DFT results

According to DD-RSH-CAM, the cesium lead tin oxide Cs₈Pb₇SnO₁₂ [P2₁/m] has a bandgap calculated with the DD-RSH-CAM functional of 4.23 eV.